1. Sc₃NiCu₂ [Cmmm, orthorhombic]: DFT-r2SCAN d_max from Ni to its first coordination shell 2.781 angstrom